Simulation summary

Q: What does r²SCAN give for FeGe2 (C2/m, no. 12)?
A: The shear modulus is 73.1 GPa, the Young's modulus is 178 GPa, the Poisson ratio is 0.22, the density is 7.57 g/cm³, the hydrostatic bulk modulus is 102 GPa and the universal anisotropy index is 0.92.
As measured, FeGe2 (tetragonal, I4/mcm) has a density of 7.7 g/cm³.

Q: What does r2SCAN+U give for the (10-10) surface plane of 2H-BaNiO3 (Ba termination above O, from the bulk band edges)?
A: The surface ionization energy is 4.4 eV.

Q: What does r²SCAN give for TbAsSe (Pnma, no. 62)?
A: The colour CIELAB (L*) is 72, the colour CIELAB (a*) is -1, the colour CIELAB (b*) is 10 and the colour CIELAB (C*) is 10.

Task: estimate the r²SCAN result for amorphous Zr0.61Ti0.21Y0.18O1.91 (remark: a learned potential made the glass).
Answer: static dielectric constant 23.117